Computed values

Y3RhPt2Ga2Sn in Amm2, orthorhombic by DFT (r2SCAN) -> mean interband ε″ (800–2500 nm) 23
C7H14ClNO6 in P-1, triclinic by r²SCAN+rVV10 shifted to the HSE06 gap -> long-wavelength index of refraction 1.59, ε_inf 2.52, 589 nm refractive index 1.60, birefringence Δn at long wavelengths 0.097, birefringence (λ = 589 nm) 0.103, νd 60
a-Ca0.7Ti0.3O0.79N0.34/GaN gate stack by DFT (r2SCAN) (remark: a learned potential made the glass) -> insulator mass density ρ 2.986 g cm⁻³, high-frequency dielectric constant of the insulator 3.978
ordered InSb0.25As0.75 in P-43m, cubic, point defect C_i by the study of a defect (r²SCAN+rVV10, against HSE06's band edges) -> energy of formation of the defect with the Fermi energy at the gap centre, in the growth limit that favours it 4.39 eV, interstitial E_f at EF = Eg/2 (elemental chemical potential) 4.39 eV
scandium uranium sulfide Sc3US6 in P21/m, monoclinic by hybrid DFT (HSE06) -> calculated minimum vertical gap between the valence and conduction bands 0.46 eV
pyrochlore In2Si2O7 by DFT (r2SCAN) -> In 5s PDOS per atom integrated over occupied states 0.5, occupied In 5s band center relative to the valence band maximum -5.89 eV, In 5p PDOS per atom integrated over occupied states 0.7, occupied In 5p band center relative to the valence band maximum -3.99 eV, Si 3p PDOS per atom integrated over occupied states 0.9, occupied Si 3p band center relative to the valence band maximum -5.15 eV
nickel rhodium selenide Ni2RhSe4 in P-1, triclinic by DFT (r2SCAN) -> ⟨V_Bader⟩(Ni) 11.5 Å3, ⟨V_Bader⟩(Rh) 15.6 Å3, ⟨V_Bader⟩(Se) 21.2 Å3
rhombohedral LaAlO3, Br interstitial migration, charge state +1 by hybrid DFT (HSE06) -> barrier to long-range migration in three dimensions 1.89 eV